Calculations on defect chalcopyrite Ga2MnS4 (biaxially strained by +3% in the (001) plane) with DFT (r2SCAN) yield a magnetic moment of 0.71 Bohr magnetons per atom. With PET-MAD-S 1.6 (machine-learned potential), we obtain for trigonal Mo4TiNb (No. 156) a lowest zone-center optical phonon frequency (negative if imaginary) of 162.7 1/cm.